Computed values

r²SCAN gives Ti2ZrTaGe4Si4 (C222) a DOS near EF (about ±0.4 eV) of 0.270 states/eV per atom and an E_mix (ref. TiTaGe2Si2 and TiZrGe2Si2, both F222) of -3.493 meV atom⁻¹. PBEsol predicts that Cr2VO4 (Fd-3m) has a DOS near EF (about ±0.4 eV) of 0.523 states/eV per atom, a spin polarization ratio near the Fermi energy of 48.15 % and a highest spin magnetic moment among all atomic sites of 3.009 μB.